Task: estimate the r2SCAN meta-GGA result for a neutral Ca vacancy in CaMgGeO4 (Pnma) (Ca-rich).
Answer: change of net moment 0.0 μB

Q: What does r2SCAN+U give for a neutral Ni monovacancy in triclinic VNiF6 (No. 2) (in the nickel-rich limit)?
A: The change of net moment is 0.0 μB.

Q: What does r2SCAN meta-GGA give for a neutral Mg vacancy in NaMgH3 (Pnma) (Mg-rich)?
A: The change of net moment is 0.0 μB.